Simulation summary

ZrGe2 (P6222) by MS1 => electronic density of states near the Fermi level (within about 0.2 eV) 0.393 states/eV per atom
Co3Al (Fm-3m) by r2SCAN+rVV10 => electronic density of states near the Fermi level (within about 0.2 eV) 0.730 states/eV per atom, average Fermi velocity 3.627 10⁵ m/s, spin polarization P close to the Fermi level -58.57 %, largest local spin magnetic moment μ_spin 2.076 Bohr magnetons